Mg6IrAg5 (Immm) | r2SCAN | plasma frequency: 5.76 eV | rms Fermi velocity: 8.23 ×10⁵ m/s | resistivity times mean free path: 12.9 ×10⁻¹⁶ Ω m² | lowest plasma frequency: 5.30 eV | highest plasma frequency: 6.04 eV | resistivity times mean free path along best axis: 11.7 ×10⁻¹⁶ Ω m²
Mn3 O8 Pb2 (C2/m) | r2SCAN+U+rVV10 | electrons per atom (filled shells, O 2p): 4.9 | band centre from the valence band top (filled shells, O 2p): -3.37 eV
K2MoOCl5 (I4mm) | r2SCAN+U+rVV10 shifted to the HSE06 gap | refractive index at long wavelengths: 1.87 | electronic permittivity: 3.50 | refractive index at 589 nm: 1.94 | birefringence at long wavelengths: 0.048 | birefringence at 589 nm: 0.060 | Abbe number: 14
SrLaCuSbO6 (Pc) | r2SCAN+U | net magnetic moment: 0.0 μB/atom